DFT results

Task: estimate the MACE-MPA-0 (machine-learned potential) result for trigonal SnZnO₂ (space group P3m1) (remark: doubtful: it relaxed to a cell whose proportions differ from the given one's by over 8%).
Answer: unit-cell volume 68.49 Å³, number of formula units Z 1 and volume per atom 17.12 Å³

Q: What does DFT (PBE) give for monoclinic Sn₈S₃Se₅ (space group C2/m)?
A: The unit-cell volume is 850.5 Å³ and the number of atoms in the cell is 32.

Task: estimate the DFT (PBEsol) result for orthorhombic PdPt₅AlIn (space group Immm).
Answer: unit cell volume (16 atoms) 243.2 Å³

Q: What does r2SCAN meta-GGA give for rhombohedral FeCo (space group R3̄m)?
A: The volume of the unit cell (hexagonal axes) is 69.42 Å³ and the number of formula units Z is 3.

Task: estimate the r2SCAN+D3(BJ) result for CBr3F (space group Pnma).
Answer: unit cell volume 521.5 Å³, number of atoms in the cell 20 and volume per atom 26.07 Å³

Q: What does HSE06 hybrid DFT give for rhombohedral HInSe₂ (space group R3m)?
A: The unit cell volume (hexagonal axes, 12 atoms) is 297.8 Å³.

Task: estimate the SevenNet-l3i5 (machine-learned potential) result for trigonal YZrTaO₆ (space group P3̄1c).
Answer: conventional cell volume 245.2 Å³ and number of formula units Z 2

Task: estimate the DFT (PBEsol) result for Ba3ZrTi2O9 (space group P4mm).
Answer: volume of the conventional unit cell (15 atoms) 201.0 Å³

Task: estimate the DFT-LDA result for monoclinic Ag₂PbSnS₄ (space group C2/m).
Answer: volume of the unit cell (16 atoms) 318.2 Å³ and volume per atom 19.89 Å³

Q: What does r2SCAN meta-GGA give for tetragonal BaCrHfO₆ (space group P4̄2₁m)?
A: The unit cell volume (Z = 2) is 277.0 Å³.

Q: What does HSE06 hybrid DFT give for monoclinic KInAs (space group C2/m)?
A: The unit cell volume is 376.2 Å³ and the number of atoms in the cell is 12.

Task: estimate the HSE06 hybrid DFT result for In2Al3As3Sb2 (space group Imm2).
Answer: cell volume 548.4 Å³ and number of formula units Z 2

Q: What does DFT (PBE) give for Li4YScSi4 (space group P4/mmm)?
A: The unit cell volume is 172.5 Å³ and the number of formula units Z is 1.

Task: estimate the r2SCAN meta-GGA result for hexagonal NdZnGe (space group P6₃/mmc).
Answer: volume of the conventional unit cell 261.2 Å³ and number of formula units Z 4

Task: estimate the r2SCAN meta-GGA result for tetragonal In₃AsP₂ (space group P4mm).
Answer: volume of the unit cell 133.2 Å³ and number of formula units Z 1

Task: estimate the r2SCAN meta-GGA result for Ba3In2Sn2 (space group P42/mnm).
Answer: volume of the conventional unit cell 1091 Å³ and number of atoms in the cell 28

Q: What does r2SCAN meta-GGA give for trigonal InGaN₂ (space group P3m1)?
A: The unit cell volume is 54.03 Å³ and the number of atoms in the cell is 4.

Q: What does mBEEF give for YV2Al4 (space group I4/mmm)?
A: The volume of the unit cell is 233.3 Å³, the number of formula units Z is 2 and the volume per atom is 16.67 Å³.

Q: What does r2SCAN meta-GGA give for SrCa2AlO4F (space group I4/mcm)?
A: The volume of the conventional unit cell is 453.2 Å³ and the number of formula units Z is 4.

Task: estimate the DFT-LDA result for L21 TaNi₂Ga.
Answer: unit-cell volume (16 atoms) 200.3 Å³

Q: What does DFT (PBEsol) give for AgCuZnSiSe4 (space group I-4)?
A: The volume of the unit cell is 353.7 Å³, the number of atoms in the cell is 16 and the volume per atom is 22.11 Å³.

Task: estimate the MACE-MPA-0 (machine-learned potential) result for monoclinic TlInTe₅ (space group C2).
Answer: cell volume V 1521 Å³ and number of formula units Z 6

Task: estimate the HSE06+D3 result for trigonal LaScH₂ClI₃ (space group P3m1).
Answer: unit cell volume 409.2 Å³, number of formula units Z 2 and volume per atom 25.58 Å³

Task: estimate the vdW-DF3-opt1 result for tetragonal Au₂LiPO₄ (space group I4̄).
Answer: unit cell volume (Z = 2) 197.4 Å³